According to DFT-r2SCAN, CsCl-type nickel monoaluminide has a unit cell volume (Z = 1) of 23.46 Å³ and a volume per atom of 11.73 Å³. At the DFT-r2SCAN level, Cd9Au2La (#141) shows a unit cell volume of 1042 Å³ and a number of atoms in the cell of 48. According to optB86b-vdW, AsTeI (#156) has a unit cell volume (3 atoms) of 94.92 Å³. According to DFT-r2SCAN, BiCsO2 (#15) has a unit cell volume of 393.1 Å³ and a number of atoms in the cell of 16. According to DFT-r2SCAN, CaB2C2 (#140) has a unit cell volume (Z = 4) of 211.2 Å³. According to DFT-HSE06, GaIr3Gd2 (#166) has a unit cell volume (hexagonal axes) of 324.3 Å³ and a number of atoms in the cell of 18. At the DFT-r2SCAN level, ZnCdO2 (#156) shows a unit cell volume of 55.65 Å³ and a number of formula units Z of 1. At the r2SCAN+rVV10 level, Tc3S2Br5 (#146) shows a unit cell volume (hexagonal axes, 60 atoms) of 1727 Å³. At the MEAM (force field) level, 4H-Ag (P63/mmc) shows a unit cell volume of 67.59 Å³ and a number of atoms in the cell of 4. According to DFT-r2SCAN, Ni4MgSc (#216) has a unit cell volume (24 atoms) of 313.0 Å³. At the DFT-PBEsol level, cubic lead zirconium oxide shows a unit cell volume (Z = 1) of 70.97 Å³. According to DFT-r2SCAN, Au3Li (#139) has a unit cell volume (8 atoms) of 131.4 Å³. According to DFT-PBEsol, Zr3Cr4Ge4 (I4/mmm) has a unit cell volume of 347.4 Å³ and a number of atoms in the cell of 22. At the SevenNet-0 (machine-learned potential) level, Zn6CuHf (#123) (remark: doubtful: it relaxed to a cell whose proportions differ from the given one's by over 8%) shows a unit cell volume (8 atoms) of 122.4 Å³. According to vdW-DF-cx, CsInCl3 (I4/m) has a unit cell volume of 3138 Å³ and a number of atoms in the cell of 100. According to r2SCAN+U, GeVO4 (#109) has a unit cell volume (Z = 4) of 229.4 Å³.